Simulation summary

- 2H-molybdenum disulphide, n-type carriers: PBEsol on HSE06 bands with spin–orbit coupling (remark: The mobility isn't shown to be converged with the carriers' mesh of wavevectors) band-edge effective density of states at T = 300 K 13 ×10¹⁹ per cm³, modeled Seebeck coefficient at a carrier concentration of 1 × 10¹⁸ cm⁻³ and 300 K -550 μV K⁻¹, PF_max (model, 300 K) 52 μW/(cm K²), high-frequency dielectric constant 10.8, low-frequency dielectric constant ε(0) 10.9